First-principles data

Calculations on MgAgAs-type GePtTi with PET-OMat-S (machine-learned potential) yield a conventional cell volume of 214.8 Å³ and a number of atoms in the cell of 12.

With r²SCAN+U, we obtain for BiNi$_{2}$O$_{6}$Sc in Pmc2$_{1}$, no. 26 a cell volume V of 211.2 Å³ and a number of formula units Z of 2.